| formula | functional | result |
|---|---|---|
| P63/mmc Ti(0001) on Fd-3m Mg2GeO4(111) | r2SCAN+rVV10 | shortest distance across the interface 1.90 Å; interface dipole -1.21 eV |
| monoclinic SrGa₄O₇(001) grown on cubic Ag₂O(110) | r2SCAN+rVV10 | shortest distance across the interface 1.88 Å |
| rhombohedral NiS(112̄0) grown on orthorhombic GeAsSe(001) | r2SCAN+rVV10 | shortest distance across the interface 3.35 Å; interface dipole 0.35 eV |
| MAX-phase Zr₂InN(0001) grown on orthorhombic Ag₂GeS₃(010) | r2SCAN+rVV10 | shortest distance across the interface 2.53 Å; interface dipole -0.11 eV |
| B2 HoMg(110) grown on C-type Pr₂O₃(110) | r2SCAN+rVV10 | shortest distance across the interface 2.05 Å; interface dipole 2.72 eV |
| tetragonal TiGa₃(112) grown on monoclinic YNbO₄(010) | r2SCAN+rVV10 | shortest distance across the interface 2.03 Å; interface dipole 0.43 eV |
| trigonal Ag₂F(011̄1) grown on cubic BeSe(110) | r2SCAN+rVV10 | shortest distance across the interface 1.48 Å; interface dipole -0.146 eV |
| fcc Al(111) grown on rhombohedral Ti₂O₃(0001), lattice match 3 | r2SCAN+rVV10 | shortest distance across the interface 2.86 Å |
| hexagonal AuSn(101̄1) grown on cubic GaN(100) | r2SCAN+rVV10 | shortest distance across the interface 2.14 Å; interface dipole 1.39 eV |
| fcc Ag(100) grown on tetragonal Cu₂HgSiTe₄(001) | r2SCAN+rVV10 | shortest distance across the interface 2.64 Å; interface dipole 0.186 eV |
| I4/mcm Hf2Si(101) on P63mc AlN(11-20), fit 2 | r2SCAN+rVV10 | shortest distance across the interface 1.86 Å; interface dipole -0.0447 eV |
| Fd-3m ZnGa2O4(100) on Pnma CsPbBr3(010) | r2SCAN+rVV10 | shortest distance across the interface 2.27 Å |